α-krypton difluoride in No. 139 by r²SCAN+rVV10 -> D_calc 3.84 g/cc, atomization energy per atom 0.75 eV per atom; vs experiment: KrF2 (solid): density 3.22 g/cm³
MgS (magnesium sulfide) in No. 136, (001) face, 10.2 Å thick layer by HSE06 hybrid DFT -> VBM depth below vacuum 6.79 eV
Rb3U3ZrS8 in R-3m by r²SCAN+rVV10 -> formation energy per atom -1.78 eV per atom
(112) KNaLaTaO5 surface in No. 129 by r2SCAN meta-GGA -> surface energy 0.72 J/m²
SrAl2O4 (strontium aluminate) in No. 40 by r2SCAN meta-GGA -> frequency of the most intense Raman mode 466 cm^-1, area fraction of the most intense Raman line in per cent 41, scattering efficiency of the strongest Raman-active phonon 24 ×10⁻⁹ per cm per sr, Raman scattering efficiency integrated over the whole spectrum 59 ×10⁻⁹ per cm per sr, average electronic dielectric constant 2.75
Ra2CaReO6 in No. 225 by r2SCAN meta-GGA -> CIE L* 44, CIE a* 0.00, color parameter b* -8, C*ab 8
Sc2FeRh in No. 225 by r2SCAN meta-GGA -> D_calc 6.19 g/cc, energy above the lowest-energy combination of other phases 150 meV atom⁻¹, atomization energy per atom 5.00 eV per atom
BaMgPd2 in R-3m by r2SCAN meta-GGA -> absolute value of eQV_zz/h at the magnesium nucleus 12.7 MHz, maximum magnesium nuclear quadrupole resonance (NQR) frequency 3.82 MHz, principal component of the electric field gradient at the palladium site 7.14 ×10²¹ V/m², ηQ(Pd) 0.00, absolute value of eQV_zz/h at the palladium nucleus 114 MHz, maximum palladium nuclear quadrupole resonance (NQR) frequency 34.2 MHz